{"formula": "LiZrRhSi", "sg": "F4̄3m, cubic", "xc": "HSEsol", "theoretical band gap Eg [eV]": 2.2}